Simulation summary

Crystal  Space group  Theory  Result
Ge3Si5  I-42m  vdW-DF3-opt2  unit cell volume 339.7 Å³; number of formula units Z 2
strontium zirconium nitride (SrZrN2)  R-3m  r2SCAN  conventional cell volume (hexagonal axes) 175.4 Å³; number of atoms in the cell 12
AsGaO5Si  Cmcm  r2SCAN+rVV10  unit cell volume (Z = 4) 554.6 Å³
AsBrK2Li2  R3m  PBE  unit cell volume (hexagonal axes) 617.2 Å³; number of atoms in the cell 18
InGaAl2Sb4  Cm  PET-MAD-S 1.6 (machine-learned potential)  volume of the conventional unit cell 490.0 Å³; number of atoms in the cell 16
rhodium oxide (Rh4O3)  P2/c  r2SCAN  volume of the conventional unit cell 798.7 Å³; number of atoms in the cell 70
zirconium titanium silicide (ZrTi3Si4)  Pm  WC  cell volume V 123.1 Å³; number of atoms in the cell 8
Pb4Br4I3Cl  Cm  r2SCAN+rVV10  cell volume V 913.6 Å³; number of formula units Z 2